DFT results

LDA predicts that rhombohedral MnPtS2 [R-3m, no. 166] (remark: doubtful) has a MCA energy (positive for easy-axis anisotropy) of 0.017 meV/atom and a magnetocrystalline anisotropy energy per unit volume (positive values favor an easy axis) of 0.188 MJ/m³.